Simulation summary

MgZnTi2O6 in R3 by r²SCAN+rVV10 => volume of the unit cell (hexagonal axes) 305.7 Å³, number of atoms in the cell 30
3R-niobium diselenide by DFT (LDA) => conventional cell volume (hexagonal axes) 183.3 Å³, number of formula units Z 3, volume per atom 20.37 Å³
CdSn3S4 in R-3m by MACE-MPA-0 (machine-learned potential) => unit cell volume (hexagonal axes) 575.8 Å³, number of formula units Z 3
rhombohedral Co₂S₃ (cobalt(III) sulfide) in #167 by DFT-PBEsol => volume of the unit cell (hexagonal axes) 404.6 Å³, number of atoms in the cell 30, volume per atom 13.49 Å³
orthorhombic CrSbPo in #29 by r²SCAN+rVV10 => unit cell volume (12 atoms) 309.2 Å³
monoclinic Pt₂CuS₄ in #10 by DFT-r2SCAN => conventional cell volume 250.7 Å³, number of formula units Z 2
Ba2CuNi3P8 in P-4m2 by DFT-r2SCAN => volume of the unit cell 249.1 Å³, number of formula units Z 1, volume per atom 17.79 Å³
hexagonal AlSrSi in #194 by DFT-r2SCAN => unit-cell volume 149.8 Å³, number of formula units Z 2
tetragonal CuMnSrP₂ in #119 by DFT-r2SCAN (remark: not the ground state; doubtful) => unit-cell volume (Z = 2) 187.9 Å³
tetragonal ZnSr₂O₂ClBr in #107 by vdW-DF-C09 => cell volume 259.3 Å³, number of formula units Z 2, volume per atom 18.52 Å³
orthorhombic K₃Rb₃OSe₂ in #42 by r²SCAN+D3(BJ)-ATM => cell volume 1094 Å³, number of formula units Z 4
orthorhombic CdHgAsBr in #51 by r²SCAN+rVV10 => cell volume V (Z = 4) 486.9 Å³